Calculated properties

ScV2O6 (Cm) | harmonic phonons (r²SCAN+U, with PBEsol+U's Born charges) | lowest ω_opt(Γ) (r2SCAN+U, < 0 if imaginary): 56 1/cm | r2SCAN+U wavenumber of the highest optical mode at Γ excluding the non-analytical term: 896 1/cm | min ω_ph(q) over cell-doubling q (r2SCAN+U, < 0 if imaginary): 39 1/cm | wavenumber of the largest imaginary mode at the r²SCAN+U level (written as negative, 0 if absent): 0 1/cm | maximum phonon frequency ω_max calculated with r²SCAN+U: 952 1/cm | average phonon frequency (r2SCAN+U): 395 1/cm
MgMn2(PO4)2 (P-1) | harmonic phonons (r²SCAN+U, with PBEsol+U's Born charges) | lowest ω_opt(Γ) (r2SCAN+U, < 0 if imaginary): 100 1/cm | average phonon frequency (r2SCAN+U): 465 1/cm | zero-point vibrational energy (ZPVE) calculated with r2SCAN+U: 86.5 meV per atom | maximum phonon frequency ω_max calculated with r²SCAN+U: 1135 1/cm | volumetric specific heat at 298 K from r2SCAN+U harmonic phonons: 2.304 MJ/(m³·K)
BaY2CoO5 (Pnma) | harmonic phonons (r²SCAN+U, with PBEsol+U's Born charges) | lowest ω_opt(Γ) (r2SCAN+U, < 0 if imaginary): -120 1/cm | r2SCAN+U wavenumber of the highest optical mode at Γ excluding the non-analytical term: 603 1/cm | min ω_ph(q) over cell-doubling q (r2SCAN+U, < 0 if imaginary): -115 1/cm | wavenumber of the largest imaginary mode at the r²SCAN+U level (written as negative, 0 if absent): -120 1/cm | maximum phonon frequency ω_max calculated with r²SCAN+U: 611 1/cm